Calculated properties

| Crystal | System | Theory | Remark | E(4+/3+) - E$_{VBM}$ [eV] |
|---|---|---|---|---|
| hafnon (hafnium silicate) | defect pair of Si on the Hf site and Si on the Hf site | r2SCAN | Si_Hf–Si_Hf(+4) may not be converged | -0.64 |